Calculated properties

According to DFT-PBEsol, AlB2N2P in I-4m2, #119 has a S at 298.15 K of 55.050 J/(mol K).
According to DFT-r2SCAN, CaMg2P2 in P-3m1, #164 has a S at 298.15 K of 123.50 J/(mol K).
At the DFT-r2SCAN level, Cu2Al3 in P-3m1, #164 shows a S at 298.15 K of 137.10 J/(mol K).
At the PET-OMAD-S (machine-learned potential) level, ScSe in P-6m2, #187 shows a S at 298.15 K of 61.66 J/(mol K).
According to PET-OMAD-S (machine-learned potential), HgZnS2 in P3m1 has a S at 298.15 K of 148.16 J/(mol K).
According to DFT-r2SCAN, WC-type MoN in P-6m2 has a S at 298.15 K of 38.68 J/(mol K).
According to PET-OMAD-S (machine-learned potential), RuIr2 in P-3m1, #164 has a S at 298.15 K of 97.53 J/(mol K).
According to DFT-PBEsol, TiRuAl2 in P-6m2, #187 has a S at 298.15 K of 103.08 J/(mol K).
According to DFT-r2SCAN, NbAl in P63/mmc has a S at 298.15 K of 55.76 J/(mol K).
At the DFT-r2SCAN level, α-B (at 10 GPa) shows a S at 298.15 K of 4.790 J/(mol K). When B (phase not stated) at ambient pressure is measured, the standard entropy is 5.9 J/(mol K) (298.15 K, crystalline).
According to DFT-r2SCAN, Y2O2Te in I4/mmm, #139 has a S at 298.15 K of 138.50 J/(mol K).
At the DFT-PBEsol level, HfN in P6_3/mmc, #194 shows a S at 298.15 K of 40.82 J/(mol K). Measurements on HfN (Fm-3m) find a standard entropy of 45 J/(mol K) (298 K).